Simulation summary

Compound & Symmetry & Case & Functional & Computed band-gap energy [eV] \\
\hline
GaCu2Hf2 & P4/mbm, No. 127 & (101) slab, 13.2 Å thick film & HSE06 & 0.00 \\
WMnB & P4/mbm, No. 127 & fixed MoWB cell & HSE06 & 0.00 \\